Calculated properties

r2SCAN+rVV10 gives Fr5I3BrCl (space group P4mm) a formation energy of -1.9 eV per atom.
r2SCAN meta-GGA gives V5Te4 (space group C2/m) a density of 6.29 g/cm³, an energy above competing phases of 27 meV/atom, a cohesive energy of 4.14 eV/atom and a states at Fermi level of 0.16 per eV per atom.
r2SCAN+U+rVV10 gives cobalt hydroxide fluoride (Co(OH)F) (space group Pnma) a formation energy of -1.6 eV per atom.
r2SCAN+rVV10 predicts that lithium hydride (LiH) (space group P63/mmc) has a density of 0.71 g/cm³ and a cohesive energy of 2.43 eV/atom. In experiments on LiH (Fm-3m), the density is 0.77 g/cm³ (293 K, approximate) and the cohesive energy is 467.56 kJ/mol, or 2.423 eV per atom (standard enthalpy of atomisation at 298 K).
r2SCAN meta-GGA gives barium-I (+2.4% uniaxial strain along [111], other dimensions held) a resistivity from phonons at 300 K (in the basal plane) of 26.21 μΩ cm, a resistivity from phonons at 300 K (along c) of 23.64 μΩ cm, an electron-phonon coupling constant λ of 0.212 and an electrons' mean free path at 300 K of 14.52 nm. Experimentally, unstrained Ba (bcc, Im-3m) has a resistivity of 34 μΩ cm (300 K) and a resistivity of 36 μΩ cm (273 K).
r2SCAN meta-GGA gives the (110) facet of PrAlGe (space group I41md) a surface energy of 1.1 J/m².
PBE+D3(BJ) predicts that InSbS4 (space group Cmmm) (remark: doubtful) has a density of states within about 0.2 eV of the Fermi level of 0.249 states/eV per atom.
Boltzmann equation in PET-MAD, on a structure that the potential relaxed and DFT didn't gives Na5LaW4O16 (space group I41/a) (temperature: 300) a share of the lattice thermal conductivity that is tunnelling between modes at 300 K by the Boltzmann equation in a learned potential of 38 %, a share of the heat-carrying phonons' scattering that is by four-phonon collisions at 300 K by the Boltzmann equation in a learned potential of 12 %, a free path beyond which half of the heat is carried at 300 K by the Boltzmann equation in a learned potential of 15.0 nm, a lattice thermal conductivity along a at 300 K by the Boltzmann equation in a learned potential of 1.01 W/(m K), a lattice thermal conductivity along b at 300 K by the Boltzmann equation in a learned potential of 1.01 W/(m K) and a lattice thermal conductivity along c at 300 K by the Boltzmann equation in a learned potential of 1.06 W/(m K).